Computed values

According to DFT (r2SCAN), Ca2ZnF6 in P21/c has a mean Bader basin volume (Ca) of 11.8 Å³, a mean Bader basin volume (Zn) of 8.3 Å³ and a mean Bader basin volume (F) of 15.2 Å³.
At the r2SCAN+D3(BJ) level, LiHgBr3 in C2/m (+1% biaxial strain in the (001) plane) (remark: without LO-TO splitting) shows a highest zone-center phonon of 279 cm-1.
At the r2SCAN+rVV10 level, Y(0001) on a Ti-terminated 211 MAX-type Ti<sub>2</sub>AlC(0001) substrate shows a work of separation of 3.11 J/m², a work of adhesion (at most twice the metal's surface energy) of 2.42 J/m², a contact angle of 0 degrees and a spacing of 2.85 Å.
At the DFT (r2SCAN) level, YBi<sub>2</sub>O<sub>4</sub>Br in P4/mmm (at 300 K) shows a median speed (heat carriers along the worst direction) of 1.6 km/s and a median lifetime (heat carriers along the worst direction) of 40 ps.
At the hybrid DFT (HSE06) level, interstitial N in amorphous Al2O3 (mean over sites) (remark: this method failed its lab check; a learned potential made the glass) shows an effective correlation energy U (charge 0) of 1.04 eV, an effective correlation energy U (charge -1) of 0.46 eV and an effective correlation energy U (charge -2) of 0.28 eV.
According to DFT (r2SCAN), Mo<sub>2</sub>Ni in I4/mmm has a volume of 14 Å³/atom.
According to DFT (r2SCAN), Li<sub>7</sub>VN<sub>4</sub> in P4<sub>2</sub>/nmc has a nearest neighbours (V–N) of 1.83 Å and a nearest neighbours (Li–N) of 2.05 Å.
According to DFT (r2SCAN), a (130) slab of Sc<sub>3</sub>IrZn<sub>2</sub> in Cmmm (outermost layer a half-occupied layer of Sc, subsurface IrZn<sub>2</sub>) has a tensile surface stress averaged over directions of 0.9 N/m.
At the hybrid DFT (HSE06) level, ScSCl in Pmmn shows a computed band gap of 3.1 eV.
According to DFT (PBEsol), In<sub>2</sub>CrO<sub>6</sub> in I-42m has a median energy of the optical transitions of 5.198 eV.
According to r2SCAN+rVV10 shifted to the HSE06 gap, Cs<sub>2</sub>YP<sub>2</sub>S<sub>7</sub> in C2 has a refractive index at 589 nm (at 25° from a) of 2.16, a refractive index at 589 nm (along b) of 2.24 and a refractive index at 589 nm (at 45° from c) of 2.29.
At the hybrid DFT (HSE06) level, PdTi<sub>3</sub>Te<sub>6</sub> in R-3 shows a computed band gap of 0.0 eV.
According to DFT (r2SCAN), Y<sub>2</sub>MnNi<sub>3</sub>Ga<sub>4</sub> in P-4m2 (remark: metallic, and in good metals electrons carry most of the heat) has a bulk over shear modulus of 3.04, a longitudinal sound speed of 4.77 km/s, a transverse sound speed of 2.28 km/s, a mean sound speed of 2.56 km/s, a Debye temperature of 299 K and a minimum lattice thermal conductivity of 0.80 W/(m K).
At the DFT (r2SCAN) level, Ga2CuNiY in No. 119 shows an electrons per atom (filled shells, Ga 4s) of 1.2, a band centre from the Fermi level (filled shells, Ga 4s) of -6.91 eV, an electrons per atom (filled shells, Ga 4p) of 2.6 and a band centre from the Fermi level (filled shells, Ga 4p) of -2.80 eV.
At the DFT (r2SCAN) level, Rb<sub>2</sub>Tl<sub>3</sub>NpO<sub>6</sub> in C2/m shows an electrons per atom (filled shells, Np 6d) of 1.8, a band centre from the valence band top (filled shells, Np 6d) of -3.80 eV, an electrons per atom (filled shells, Np 5f) of 3.5, a band centre from the valence band top (filled shells, Np 5f) of -2.19 eV, an electrons per atom (filled shells, O 2p) of 4.7 and a band centre from the valence band top (filled shells, O 2p) of -2.26 eV.
At the OFR2 level, neutral Ge<sub>Sn</sub> (site 1 of 2) in Sn<sub>2</sub>Si<sub>6</sub>C<sub>7</sub>Ge in Cm (32-atom cell) shows a density of states within about 0.4 eV of the Fermi level of 0.069 states/eV per atom.
At the r2SCAN+rVV10 level, Cs2CaMgP2 in P-4m2 shows a hole mass (in the ab plane) of 2.4 m_e and a hole mass (along c) of 5.0 m_e.
At the DFT (r2SCAN) level, Fe2CoGe in P4/mmm shows a colour CIELAB (L*) of 80, a colour CIELAB (a*) of 1, a colour CIELAB (b*) of 6 and a colour CIELAB (C*) of 6.
According to DFT (r2SCAN), Ag2CoAl3 in P4/mmm has a lowest optical phonon at the zone centre (negative if imaginary) of 68.56 cm⁻¹.
At the DFT (PBEsol) level, SnSi<sub>3</sub> in Cm (+1.5% biaxial strain in the (001) plane) shows a lowest optical phonon at the zone centre (negative if imaginary) of 56.24 cm⁻¹.
At the r2SCANh level, KAsSe<sub>2</sub> in Cc (on the r2SCAN+rVV10 structure) shows a computed band gap of 2.3 eV.
According to DFT (r2SCAN), Hf<sub>2</sub>AgAu in P4mm has an electrons outside the atoms per formula unit of 0.12.
According to DFT (LDA), a sheet of WMoS3Se in P2/m (2 layers) has a hole mass (harmonic mean over directions) of 1.397 m_e.
According to DFT (r2SCAN), NdMnSbO in P4/nmm has a vibrational free energy (50 K) of 36 meV/atom, a vibrational free energy (100 K) of 32 meV/atom, a vibrational free energy (200 K) of 13 meV/atom, a vibrational free energy (298 K) of -16 meV/atom, a vibrational free energy (600 K) of -147 meV/atom and a vibrational free energy (1000 K) of -379 meV/atom.
At the r2SCAN+U+rVV10 level, CsKNi<sub>2</sub>Cl<sub>8</sub> in R-3 shows an electron density of states mass of 16 m_e, an effective density of conduction states at 300 K of 1.6e+21 per cm³, a distance to the next conduction band of its spin of 0.00 eV, a hole mass of 6.3 m_e, a hole density of states mass of 8.2 m_e and an effective density of valence states at 300 K of 5.9e+20 per cm³.
At the DFT (r2SCAN) level, NiFeSe<sub>4</sub> in P2<sub>1</sub>/c (at 300 K) shows a lattice thermal conductivity within one 100 nm grain (a) of 7.5 W/(m K), a lattice thermal conductivity within one 100 nm grain (b) of 8.0 W/(m K) and a lattice thermal conductivity within one 100 nm grain (c) of 7.9 W/(m K).
According to DFT (r2SCAN), a (100) slab of Ag<sub>3</sub>TaS<sub>4</sub> in P-43m has a surface ionization energy of 4.7 eV.
At the DFT (PBEsol) level, a (001) slab of Zr<sub>2</sub>PdPt<sub>6</sub>Au in C2/m shows a surface energy of 1.3 J/m2.
According to r2SCAN, corrected for spin-orbit coupling, KIn(TeO<sub>3</sub>)<sub>2</sub> in Pnma has a formation energy of -1.5 eV/atom.
At the r2SCAN with HSE06 band edges level, Al<sub>Hf</sub> in HfZr<sub>3</sub>O<sub>8</sub> in I-42m shows a transition level above valence band (+3/+2) of 0.85 eV, a transition level below conduction band (+3/+2) of 4.97 eV, a transition level above valence band (+2/+1) of 1.01 eV, a transition level below conduction band (+2/+1) of 4.82 eV, a transition level above valence band (+1/-1) of 1.37 eV and a transition level below conduction band (+1/-1) of 4.45 eV.
At the r2SCAN+U level, CsCr<sub>3</sub>F<sub>9</sub> in P6/mmm shows a volume of 15 Å³/atom.
According to hybrid DFT (HSE06), LaTlSSe in P-6m2 (on the lattice of YTlSSe) has a computed smallest direct gap of 2.597 eV.